When Ca3 Ge1 O8 Sr3 in C2/m is calculated with M06-2X, the theoretical band gap Eg is 6.08 eV.